DFT results

BaInO in P4/mmm
functional: DFT (r2SCAN)
density: 6.42 g/cc
signed distance to the hull of all other phases (positive above): 99 meV atom⁻¹
atomization energy per atom: 4.19 eV/atom
N(E_F): 0.18 per eV per atom

MgSbO5P in P-1
functional: r²SCAN+U+rVV10
density: 4.47 g/cc

amorphous Se-Sb-As (23 at.% Sb and 12 at.% As, balance Se)
functional: a learned potential
remark: the network and its density may be an artifact of the potential
density: 4.886 g/cc
number density: 33.312 atoms/nm³

Cu24As7S32At in P-42m
functional: r²SCANh
density: 4.63 g/cc
signed distance to the hull of all other phases (positive above): 42 meV atom⁻¹

CsVOF3 in Pbam
functional: r²SCAN+rVV10
density: 4.28 g/cc
signed distance to the hull of all other phases (positive above): 10 meV atom⁻¹
atomization energy per atom: 5.00 eV/atom

amorphous silicon phosphorus barium oxide (P/(Si+P+Ba) = 0.29, Ba/(Si+P+Ba) = 0.17)
functional: r²SCAN+rVV10
remark: a learned potential made the glass
density: 2.968 g/cc
Young's modulus: 52.659 GPa
average cation coordination: 4.636
bond length (mean): 1.926 Å
formation energy per atom (E_form): -2.859 eV/atom

amorphous silicon aluminum boron oxide (Al/(Si+Al+B) = 0.23, B/(Si+Al+B) = 0.06)
functional: r²SCAN+rVV10
remark: a learned potential made the glass
density: 2.31 g/cc

AgSr3 in Cmcm
functional: DFT (r2SCAN)
density: 3.56 g/cc
signed distance to the hull of all other phases (positive above): 6 meV atom⁻¹
atomization energy per atom: 2.21 eV/atom
N(E_F): 1.03 per eV per atom

Ti3V3Sn2 in R32
functional: DFT (r2SCAN)
density: 6.55 g/cc

amorphous Ti79Ta21 oxide
functional: r²SCAN+rVV10
remark: a learned potential made the glass
density: 4.98 g/cc

LaBaAsO in Pmc21
functional: r²SCAN+rVV10
remark: elastically unstable
density: 5.16 g/cc

amorphous In35Mg29Sn23Hf13 oxide
functional: r²SCAN+rVV10
remark: a learned potential made the glass
density: 6.43 g/cc

Pd2B in Pnnm
functional: DFT (PBEsol)
density: 9.98 g/cc
signed distance to the hull of all other phases (positive above): -14 meV atom⁻¹
N(E_F): 0.27 per eV per atom
observed: density = 9.93 g/cm³ (anti-CaCl2 type, calculated from lattice constants, X-ray)

amorphous Se-As-Ge (34 at.% As and 15 at.% Ge, balance Se)
functional: r²SCAN+rVV10
remark: a learned potential made the glass
density: 4.39 g/cc

TiSc2B4S in P-6m2
functional: DFT (r2SCAN)
density: 3.98 g/cc
signed distance to the hull of all other phases (positive above): 101 meV atom⁻¹
atomization energy per atom: 6.24 eV/atom
N(E_F): 0.28 per eV per atom

Sr2RhAl in R3m
functional: DFT (r2SCAN)
density: 3.812 g/cc
average nearest-neighbor distance: 2.884 Å
cell length a: 4.269 Å
unit-cell edge length c: 25.27 Å
⟨d⟩ from the Rh site to its 3 NNs: 2.464 Å